With r²SCAN + SOC, we obtain for p-type conduction in monoclinic GaAlO3 a thermopower S with 1e+18 carriers/cm³ at 600 K of 798 μV K⁻¹, a thermopower S with 1e+19 carriers/cm³ at 600 K of 600 μV K⁻¹, a thermopower S with 1e+20 carriers/cm³ at 600 K of 402 μV K⁻¹ and a thermopower S with 1e+21 carriers/cm³ at 600 K of 210 μV K⁻¹.
With HSE06, we obtain for p-type conduction in HoAgTe2 (P-421m, #113) a thermopower S with 1e+18 carriers/cm³ at 600 K of 485 μV K⁻¹, a thermopower S with 1e+19 carriers/cm³ at 600 K of 293 μV K⁻¹, a thermopower S with 1e+20 carriers/cm³ at 600 K of 149 μV K⁻¹ and a thermopower S with 1e+21 carriers/cm³ at 600 K of 83 μV K⁻¹.
Calculations on n-type conduction in YHSe (P-6m2, #187) with r²SCAN + SOC yield a thermopower S with 1e+18 carriers/cm³ at 600 K of -441 μV K⁻¹, a thermopower S with 1e+19 carriers/cm³ at 600 K of -250 μV K⁻¹, a thermopower S with 1e+20 carriers/cm³ at 600 K of -121 μV K⁻¹ and a thermopower S with 1e+21 carriers/cm³ at 600 K of -92 μV K⁻¹.
Calculations on p-type conduction in BaSi2 (P4332, #212) with HSE06 + SOC yield a thermopower S with 1e+18 carriers/cm³ at 600 K of 240 μV K⁻¹, a thermopower S with 1e+19 carriers/cm³ at 600 K of 320 μV K⁻¹, a thermopower S with 1e+20 carriers/cm³ at 600 K of 182 μV K⁻¹ and a thermopower S with 1e+21 carriers/cm³ at 600 K of 40 μV K⁻¹.
With HSE06 + SOC, we obtain for n-type conduction in Ag2HgSI2 (Cmc21, #36) a thermopower S with 1e+18 carriers/cm³ at 600 K of -416 μV K⁻¹, a thermopower S with 1e+19 carriers/cm³ at 600 K of -225 μV K⁻¹ and a thermopower S with 1e+20 carriers/cm³ at 600 K of -77 μV K⁻¹.
Calculations on p-type conduction in CsC2N5 (C2/c, #15) with r²SCAN + SOC (remark: The holes are so heavy that they may hop rather than move in bands, which the calculation assumes) yield a thermopower S with 1e+18 carriers/cm³ at 600 K of 789 μV K⁻¹, a thermopower S with 1e+19 carriers/cm³ at 600 K of 590 μV K⁻¹, a thermopower S with 1e+20 carriers/cm³ at 600 K of 392 μV K⁻¹ and a thermopower S with 1e+21 carriers/cm³ at 600 K of 190 μV K⁻¹.
Calculations on n-type conduction in CaZnF4 (I41/a, #88) with r²SCAN + SOC yield a thermopower S with 1e+18 carriers/cm³ at 600 K of -512 μV K⁻¹, a thermopower S with 1e+19 carriers/cm³ at 600 K of -316 μV K⁻¹ and a thermopower S with 1e+20 carriers/cm³ at 600 K of -138 μV K⁻¹.
Calculations on p-type conduction in LaZnSn (P63/mmc, #194) with HSE06 + SOC yield a thermopower S with 1e+18 carriers/cm³ at 600 K of -30 μV K⁻¹, a thermopower S with 1e+19 carriers/cm³ at 600 K of -30 μV K⁻¹, a thermopower S with 1e+20 carriers/cm³ at 600 K of -30 μV K⁻¹ and a thermopower S with 1e+21 carriers/cm³ at 600 K of 6 μV K⁻¹.
With HSE06 + SOC, we obtain for p-type conduction in Bi2PdO4 (P4/ncc, #130) a thermopower S with 1e+18 carriers/cm³ at 600 K of 727 μV K⁻¹, a thermopower S with 1e+19 carriers/cm³ at 600 K of 528 μV K⁻¹, a thermopower S with 1e+20 carriers/cm³ at 600 K of 328 μV K⁻¹ and a thermopower S with 1e+21 carriers/cm³ at 600 K of 116 μV K⁻¹.
Calculations on p-type conduction in Hf2ZrNiPd3As4 (Pm, #6) with HSE06 + SOC yield a thermopower S with 1e+18 carriers/cm³ at 600 K of -4 μV K⁻¹, a thermopower S with 1e+19 carriers/cm³ at 600 K of -3 μV K⁻¹, a thermopower S with 1e+20 carriers/cm³ at 600 K of 2 μV K⁻¹ and a thermopower S with 1e+21 carriers/cm³ at 600 K of 30 μV K⁻¹.
Calculations on n-type conduction in Na3AlP2 (Ibam, #72) with HSE06 + SOC yield a thermopower S with 1e+18 carriers/cm³ at 600 K of -573 μV K⁻¹, a thermopower S with 1e+19 carriers/cm³ at 600 K of -376 μV K⁻¹, a thermopower S with 1e+20 carriers/cm³ at 600 K of -190 μV K⁻¹ and a thermopower S with 1e+21 carriers/cm³ at 600 K of -67 μV K⁻¹.
Calculations on electrons in hexagonal YGaO3 (P63cm) with r²SCAN + SOC yield a thermopower S with 1e+18 carriers/cm³ at 600 K of -466 μV K⁻¹, a thermopower S with 1e+19 carriers/cm³ at 600 K of -272 μV K⁻¹ and a thermopower S with 1e+20 carriers/cm³ at 600 K of -110 μV K⁻¹.
With HSE06 + SOC, we obtain for p-type conduction in BiBO3 (P21/c, #14) a thermopower S with 1e+18 carriers/cm³ at 600 K of 608 μV K⁻¹, a thermopower S with 1e+19 carriers/cm³ at 600 K of 411 μV K⁻¹, a thermopower S with 1e+20 carriers/cm³ at 600 K of 222 μV K⁻¹ and a thermopower S with 1e+21 carriers/cm³ at 600 K of 88 μV K⁻¹.
Calculations on n-type conduction in Li3B7O12 (P-1, #2) with r²SCAN + SOC yield a thermopower S with 1e+18 carriers/cm³ at 600 K of -545 μV K⁻¹, a thermopower S with 1e+19 carriers/cm³ at 600 K of -348 μV K⁻¹, a thermopower S with 1e+20 carriers/cm³ at 600 K of -164 μV K⁻¹ and a thermopower S with 1e+21 carriers/cm³ at 600 K of -42 μV K⁻¹.
With r²SCAN + SOC, we obtain for p-type conduction in NdZnAsO (P4/nmm, #129) (remark: The undoped crystal's own electrons and holes change the coefficient by 10 μV/K or more up to 10¹⁸ per cm³ at 900 K, and the second set's often at heavier doping and lower temperature too. Those values hang on the gap, and on giving electrons and holes the same relaxation time. r2SCAN usually makes a gap too narrow. In the DFT code and without spin-orbit coupling, HSE06 gives these bands a gap of 1.61 eV) a thermopower S with 1e+18 carriers/cm³ at 600 K of 615 μV K⁻¹, a thermopower S with 1e+19 carriers/cm³ at 600 K of 419 μV K⁻¹, a thermopower S with 1e+20 carriers/cm³ at 600 K of 237 μV K⁻¹ and a thermopower S with 1e+21 carriers/cm³ at 600 K of 86 μV K⁻¹.
With r²SCAN + SOC, we obtain for n-type conduction in ordered CdSiAs0.5P1.5 (C2, #5) a thermopower S with 1e+18 carriers/cm³ at 600 K of -488 μV K⁻¹, a thermopower S with 1e+19 carriers/cm³ at 600 K of -297 μV K⁻¹, a thermopower S with 1e+20 carriers/cm³ at 600 K of -152 μV K⁻¹ and a thermopower S with 1e+21 carriers/cm³ at 600 K of -68 μV K⁻¹.